{"formula": "GaSrF5", "sg": "C2/c, No. 15", "xc": "DFT-r2SCAN", "energy above hull [meV/atom]": 34, "cohesive energy [eV/atom]": 4.77, "density [g/cm³]": 3.86}